Calculated properties

With a learned potential, harmonic, at constant volume, on a structure that the potential relaxed and DFT didn't, we obtain for Li3 N3 Sr1 (space group #1) a constant-volume heat capacity CV at 298 K (MLIP, harmonic approximation) of 135.1 J/(mol K).
With a learned potential, harmonic, at constant volume, without any electrons' part, on a structure that the potential relaxed and DFT didn't, we obtain for SrNi3Sb3 (space group R-3c) (element: Sr) a constant-volume heat capacity CV at 298 K (MLIP, harmonic approximation) of 167.3 J/(mol K).